DFT results

crystal; symmetry; case; theory; remark; result
PdSn; P63/mmc; -; r²SCAN; -; "unscreened intraband plasma energy 7.36 eV; smallest principal value of unscreened ħω_p 5.98 eV; energy of the lowest-lying plasmon 13.62 eV; localised surface plasmon Q factor (−ε1/ε2) for 633 nm light 0.60; solar absorptivity of the opaque material 29 %"
RuMn5; P-62m; -; GGA-PBEsol; -; mean atomic volume 10.9 Å³/atom
PtLa2SrO6; P21/c; -; r²SCAN; -; energy spacing of the two uppermost valence bands 0.00 eV
In8Rh4Ir2SrBa; P2/m; -; vdW-DF; doubtful: it includes the strain energy of another functional's geometry; formation energy from the elements -0.22 eV atom⁻¹
ZnBa2SbAs; P21/m; -; r2SCAN+rVV10; -; "distance to the convex hull 38 meV/atom; E_coh 3.48 eV atom⁻¹; theoretical density 5.16 g/cm^3; heat of formation with spin-orbit effects included -1.087 eV atom⁻¹"
MnTe2S6; C2/m; (10-1) face, top layer S, then Te; r2SCAN+rVV10; -; surface energy per unit area 0.23 J/m²
Ga2PbS4; Fddd; -; r²SCAN; -; "number of 3p electrons per sulfur atom in filled states 4.6; sulfur 3p band centre (filled states only, valence band top at zero) -2.00 eV"
Ti6P; P-31m; -; r²SCAN; -; lowest zone-center optical phonon frequency (negative if imaginary) 50.21 cm-1
ZrCoSi2; Immm; -; r²SCAN; -; bulk elastic modulus 168 GPa
Ga4IrRh3; P4/mmm; -; r²SCAN; -; "number of 4d electrons per rhodium atom in filled states 8.4; EF-referenced center of mass of the occupied Rh 4d partial DOS -3.30 eV; number of 5d electrons per iridium atom in filled states 8.1; EF-referenced center of mass of the occupied Ir 5d partial DOS -3.63 eV; number of 4s electrons per gallium atom in filled states 1.0; EF-referenced center of mass of the occupied Ga 4s partial DOS -8.44 eV"
NiThSi; I41md; -; r²SCAN; -; "SC gap 0.35 meV; superconducting gap spread 22 %; superconducting London penetration depth 82 nm; ξ 110 nm; γ (with electron-phonon mass enhancement) 9.0 mJ/(K² mol of formula units); total DOS at the Fermi level (both spins) 0.79 per eV per atom"
CdCu2O4; I41/a; -; r²SCAN; -; "first moment of the normalized copper partial phonon density of states 283 cm-1; first moment of the normalized cadmium partial phonon density of states 123 cm-1; first moment of the normalized oxygen partial phonon density of states 458 cm-1"
Al4BaSb2O12; I4/m; (100) face, top layer half a plane of Ba, then 2 O, from the bulk band edges; HSE; -; E_vac − E_CBM 1.87 eV
YAsP4; P21/m; -; r²SCAN; -; "mh at 19° to [100] 0.61 mₑ; hole effective mass along b 1.1 mₑ; mh* (19° from c*) 1.6 mₑ"
Cu4Rh2La; I4/mmm; -; r²SCAN; metallic, and in good metals electrons carry most of the heat; "electronic thermal conductivity from the Wiedemann–Franz law at 300 K 17 W/mK; bulk modulus divided by modulus of rigidity 2.93; longitudinal speed of sound 4.72 km/s; S-wave velocity VS 2.29 km/s; average speed of sound 2.57 km/s; ΘD 309 K; minimum lattice thermal conductivity 0.84 W/mK"
UNTe; P4/nmm; -; r²SCAN; -; magnetic moment 0.33 Bohr magnetons per atom
Ag2Ca3Ge4; C2/m; -; GGA-PBEsol; -; "a 10.86 Å; unit cell dimension b 4.359 Å; unit cell dimension c 8.506 Å; theoretical density 5.379 g/cm^3; mean NN distance 2.720 Å; cell angle beta (conventional cell) 106.0 °"
WRbAsO6; P312; -; r²SCAN; -; "valence-band hole effective mass within the ab plane 11 mₑ; hole effective mass along c 7.0 mₑ"
SnIn2Mg3; Cmmm; -; r²SCAN; -; "reflectance dip wavelength 610 nm; dip reflectivity R_dip 64 %"
NiErB4; Pbam; (100) face, top layer B, then B, ErNiB, B, B, ErNiB, B, B, B and B; r²SCAN; -; surface energy per unit area 3.00 J/m²
strontium lanthanum gallate; I4mm; 300 K; r²SCAN; -; "lattice thermal conductivity 4.1 W/mK; isotopically pure κph 4.1 W/mK; κL at 100 nm grain size 2.8 W/mK; lattice heat diffusivity 1.6 mm²/s; CV/V 2.59 MJ/(m³ K); anharmonic phonon line width in % of frequency (heat-capacity-weighted average) 5.2"
germanous oxide; Pmn21; 600 K; r2SCAN+rVV10; -; "median mean free path Λ of thermal energy carriers 18 nm; median velocity of the phonons responsible for heat conduction 2.8 km/s; median relaxation time τ of the heat carriers 6.2 ps"
GaLaF6; R-3m; -; r2SCAN shifted to the HSE06 gap; -; "no(589 nm) 1.54; refractive index n in the crystallographic c direction at λ = 589 nm 1.55"
Al4AuPd3Y2; P-4m2; -; r²SCAN; -; N(EF) including spin-orbit coupling 0.59 per eV per atom